Computed values

1. Fr2NaAcF6 (Fm-3m, #225): r²SCAN volume of the conventional unit cell 846.0 Å³, number of formula units Z 4, volume per atom 21.15 Å³
2. GaAlO3 (R32, #155): GGA-PBE volume of the conventional unit cell (hexagonal axes, Z = 6) 282.6 Å³
3. PaZr2 (P-6m2, #187): r²SCAN+rVV10 volume of the conventional unit cell 69.75 Å³, number of atoms in the cell 3, volume per atom 23.25 Å³
4. Ba6TiO8 (Fm-3m, #225): SevenNet-l3i5+D3(BJ) (machine-learned potential) volume of the conventional unit cell (60 atoms) 1234 Å³
5. InGaS3 (R-3, #148): BLYP volume of the conventional unit cell (hexagonal axes) 680.6 Å³, number of atoms in the cell 30
6. Ge2Si (P3m1, #156): r²SCAN volume of the conventional unit cell (6 atoms) 130.8 Å³, volume per atom 21.80 Å³
7. Ti6PdGe2 (P-62m, #189): r²SCAN volume of the conventional unit cell (Z = 1) 148.0 Å³
8. LuTe (P6_3/mmc, #194): r²SCAN+rVV10 volume of the conventional unit cell (8 atoms) 214.9 Å³, volume per atom 26.86 Å³
9. InScB2N4 (P3m1): LDA volume of the conventional unit cell (8 atoms) 78.68 Å³
10. Ag2Cu7 (Immm, #71): r²SCAN volume of the conventional unit cell 230.8 Å³, number of atoms in the cell 18, volume per atom 12.82 Å³
11. CuTaN2 (P4/mmm, #123): PET-OMat-S (machine-learned potential) volume of the conventional unit cell 40.96 Å³, number of formula units Z 1
12. La2Ni3PdAu3 (Cm, #8): HSE volume of the conventional unit cell 324.1 Å³, number of formula units Z 2